We ran rigid-ion Morse (force field) on LiAlSi₂O₆ [C222, no. 21] and found that its volume of the unit cell (Z = 2) is 260.2 Å³. When Zn2As3I [C2/c] is calculated with PET-MAD-S 1.6 (machine-learned potential), the volume of the unit cell (Z = 4) is 567.8 Å³ and the volume per atom is 23.66 Å³. When WN [P6₃mc, no. 186] is calculated with LDA, the volume of the unit cell (4 atoms) is 45.17 Å³. When WAl₂ [Fm3̄m, no. 225] is calculated with PBEsol, the volume of the unit cell (Z = 4) is 224.5 Å³. When orthorhombic perovskite NaMgH₃ is calculated with HSE06, the volume of the unit cell is 220.0 Å³ and the number of atoms in the cell is 20. When Sc₁₇IrMo₃O₃₆ [P1, no. 1] is calculated with r2SCAN, the volume of the unit cell is 643.0 Å³ and the number of atoms in the cell is 57. We ran r2SCAN on TaCo₂B₄ [P4₂/mmc, no. 131] and found that its volume of the unit cell (14 atoms) is 116.8 Å³ and its volume per atom is 8.340 Å³. We ran r2SCAN+rVV10 on Mo₄Sb₆Te₁₇ [P312, no. 149] and found that its volume of the unit cell is 834.3 Å³ and its number of formula units Z is 1. We ran MACE-MPA-0 (machine-learned potential) on Ta₂CN [P3m1, no. 156] and found that its volume of the unit cell (Z = 1) is 52.09 Å³. When α-V₂O₅ [Pmmn, no. 59] is calculated with PBE+U, the volume of the unit cell (Z = 2) is 202.4 Å³. We ran r2SCAN on MoRu₃P₂ [Pmc2₁, no. 26] and found that its volume of the unit cell is 159.4 Å³, its number of atoms in the cell is 12 and its volume per atom is 13.28 Å³. When GdMoO₄Cl [C2/m, no. 12] is calculated with r2SCAN, the volume of the unit cell is 498.1 Å³ and the number of formula units Z is 4. When O3-NaScO₂ is calculated with r2SCAN, the volume of the unit cell (hexagonal axes, 12 atoms) is 139.2 Å³. We ran r2SCAN on CaFeIn₃O₄ [C2/m, no. 12] and found that its volume of the unit cell is 2066 Å³ and its number of atoms in the cell is 144. We ran PBE on YOs₄B₄ [P4₂/nmc, no. 137] and found that its volume of the unit cell is 216.0 Å³ and its number of formula units Z is 2. When ordered W₀.₅Mo₁.₅N [C2/m, no. 12] is calculated with r2SCAN+rVV10, the volume of the unit cell (24 atoms) is 288.8 Å³.